Calculated properties

Q: What does r2SCAN+D3(BJ) give for CCl<sub>6</sub>Ga<sub>4</sub>O (R3m, no. 160)?
A: The cell volume V (hexagonal axes) is 908.3 Å³, the number of atoms in the cell is 36 and the volume per atom is 25.23 Å³.

Task: estimate the DFT-HSE06 result for Ge<sub>2</sub>TaTi<sub>2</sub>Zr (P4mm, no. 99).
Answer: cell volume V 101.8 Å³, number of formula units Z 1 and volume per atom 16.96 Å³

Q: What does DFT-r2SCAN give for MoP2O7 (P21)?
A: The cell volume V is 279.0 Å³ and the number of formula units Z is 2.

Q: What does DFT-PBEsol give for As<sub>3</sub>Ga<sub>4</sub>In<sub>3</sub>N<sub>4</sub> (R3m, no. 160)?
A: The cell volume V (hexagonal axes, 42 atoms) is 744.1 Å³.